First-principles data

Dy2OS2 [Pnma], at 300 K / r²SCAN / lattice thermal conductivity 4.5 W/m-K / lattice thermal conductivity without isotope scattering 4.5 W/m-K / lattice thermal conductivity κL for 100 nm grains 2.8 W/m-K / thermal diffusivity due to phonons 2.4 mm²/s / CV per unit volume 1.85 MJ/(m³ K) / heat-capacity-weighted anharmonic linewidth (% of frequency) 1.5
GaSe2 [P-1] / r2SCAN+rVV10 / electron effective mass at 2° from the a axis 0.17 m_0 / conduction-band effective mass at 33° to the b direction 0.38 m_0 / electron effective mass at 32° from the normal to the ab plane 1.1 m_0